Calculated properties

Mg7Pt2Au2 (I4/mmm) | r²SCAN | bulk modulus 81 GPa
Mg2HfVO6 (P1) | r2SCAN+U | bulk modulus 180 GPa
ZrGaAl (Pnma) | r²SCAN | bulk modulus 119 GPa
CrTaSe₄ (P2/m) | r2SCAN+rVV10 | bulk modulus 34 GPa
GdRu₂P₂ (I4/mmm) | r²SCAN | bulk modulus 162 GPa
ZrAgCd (P6₃/mmc) | r²SCAN | bulk modulus 107 GPa
La₂Rh₂Al (C2/c) | r²SCAN | bulk modulus 88 GPa
SrAlSi (P6̄m2) | r²SCAN | bulk modulus 56 GPa
Sr₄Zn₃Al (Pmm2) | r²SCAN | bulk modulus 28 GPa
PdSe₂O₅ (C2/c) | r2SCAN+rVV10 | bulk modulus 29 GPa
Sc₂ZrCo (Pnma) | GGA-PBEsol | bulk modulus 87 GPa
SrCa₂Te₃ (P3̄m1) | PET-OMat-S+D3(BJ) (machine-learned potential) | bulk modulus 40 GPa
HgIn₆Te₄ (P1̄) | r2SCAN+rVV10 | bulk modulus 36 GPa
BaSr₂MgSe₄ (Cmcm) | r2SCAN+rVV10 | bulk modulus 42 GPa
BaMgRh2 (R-3m) | r²SCAN | bulk modulus 64 GPa
In₂B₆N₅P₃ (P3m1) | MACE-MPA-0 (machine-learned potential) | bulk modulus 204 GPa